formula  symmetry  method  net moment [μB/formula unit]
Mg3VO4  P4/mmm, No. 123  r2SCAN meta-GGA  0.00
Sc6Ni5Ru  Cmmm, No. 65  r2SCAN meta-GGA  0.00